DFT results

formula  space group  method  result
cubic Cd3GaC  Pm-3m, #221  GGA-PBE  volume of the conventional unit cell 101.3 Å³; number of formula units Z 1
CdZn2Te3  Cm  GGA-PBEsol  volume of the conventional unit cell 358.0 Å³; number of atoms in the cell 12
hexagonal Hf3Sc3CoSb2  P-62m, #189  DFT-LDA  volume of the conventional unit cell 179.9 Å³; number of atoms in the cell 9
VFeCo6  P-6m2  PET-OMat-S (machine-learned potential)  volume of the conventional unit cell 86.39 Å³; number of atoms in the cell 8
Rb2GeF6  Cc  r²SCAN  volume of the conventional unit cell 680.8 Å³; number of atoms in the cell 36
monoclinic Pd5Ge3  C2/c, #15  r²SCAN  volume of the conventional unit cell 495.4 Å³; number of atoms in the cell 32
trigonal BS  P-3m1, #164  r2SCAN+rVV10  volume of the conventional unit cell 55.68 Å³; number of formula units Z 2
monoclinic ordered In0.375Ga0.125Al0.5Sb  Pm, #6  HSE  volume of the conventional unit cell 500.7 Å³; number of atoms in the cell 16
tetragonal ZrAl2  I41/amd, #141  PET-OMat-S (machine-learned potential)  volume of the conventional unit cell 435.0 Å³; number of atoms in the cell 24
hexagonal La2InCuSi2  P-6m2, #187  HSEsol+SOC  volume of the conventional unit cell 137.6 Å³; number of atoms in the cell 6
Fe8Al  I4/mmm  PET-OMat-S (machine-learned potential)  volume of the conventional unit cell (18 atoms) 208.5 Å³
monoclinic Si2CGe  Cm, #8  GGA-PBE  volume of the conventional unit cell (Z = 6) 357.0 Å³
hexagonal Mg2In  P-62m, #189  r²SCAN  volume of the conventional unit cell 204.3 Å³; number of formula units Z 3
cubic Ca4Po3S  Pm-3m, #221  PBEsol+SOC  volume of the conventional unit cell (8 atoms) 249.2 Å³; volume per atom 31.15 Å³
tetragonal CsRbThBr6  I-4, #82  r2SCAN+rVV10  volume of the conventional unit cell 676.6 Å³; number of formula units Z 2
Sc6Cd5Si  Cmmm  MACE-MPA-0 (machine-learned potential)  volume of the conventional unit cell (Z = 2) 515.4 Å³
orthorhombic Ta4CN3  Cmm2, #35  r²SCAN  volume of the conventional unit cell 174.7 Å³; number of formula units Z 2
Mo2S2SeTe  P3m1  PBE+D3(BJ)  volume of the conventional unit cell 116.8 Å³; number of atoms in the cell 6
trigonal YZrTaO6  P-31c, #163  SevenNet-l3i5 (machine-learned potential)  volume of the conventional unit cell 245.2 Å³; number of formula units Z 2; volume per atom 13.62 Å³
cubic K  Im-3m, #229  PW91  volume of the conventional unit cell 147.0 Å³; number of atoms in the cell 2
tetragonal Hf2SiAsTe2  P-4m2, #115  vdW-DF2  volume of the conventional unit cell (6 atoms) 156.7 Å³; volume per atom 26.11 Å³
cubic NaCaAg2  Fm-3m, #225  r²SCAN  volume of the conventional unit cell (Z = 4) 377.1 Å³
rhombohedral MoCo2Si3  R3m, #160  MACE-MPA-0 (machine-learned potential)  volume of the conventional unit cell (hexagonal axes) 249.0 Å³; number of atoms in the cell 18; volume per atom 13.83 Å³
monoclinic Pt2WO5  Pm, #6  r²SCAN  volume of the conventional unit cell (32 atoms) 434.9 Å³
orthorhombic Co4ZrTaSi4  Cmmm, #65  TM  volume of the conventional unit cell (Z = 2) 255.4 Å³
tetragonal Sc3Os2Al  P4/mmm, #123  r²SCAN  volume of the conventional unit cell (6 atoms) 104.8 Å³
CuAgZnSnS4  I-4  PET-OMAD-S (machine-learned potential)  volume of the conventional unit cell 332.4 Å³; number of atoms in the cell 16
tetragonal Zr3HfZn4  P4/mmm, #123  HSE  volume of the conventional unit cell 146.9 Å³; number of formula units Z 1; volume per atom 18.36 Å³
hexagonal Na6CTe  P-6m2, #187  MACE-MPA-0 (machine-learned potential)  volume of the conventional unit cell (Z = 1) 204.4 Å³
orthorhombic TiMoCo2Si2  Pmn21, #31  r2SCAN+rVV10  volume of the conventional unit cell 149.3 Å³; number of atoms in the cell 12; volume per atom 12.44 Å³
monoclinic Na4Lu4Se5S3  Cm, #8  r²SCAN  volume of the conventional unit cell 750.9 Å³; number of formula units Z 2
rhombohedral RbYS2  R-3m, #166  r²SCAN  volume of the conventional unit cell (hexagonal axes) 328.9 Å³; number of atoms in the cell 12